Computed values

triclinic AuScO [P$\bar{1}$] by r²SCAN → conventional cell volume (Z = 26) 1161 Å³